Calculations on C14H10N4O4 [P-1] (external pressure of 1.5 GPa) with HSE06+D3 yield an electron effective mass of 3.20 m0.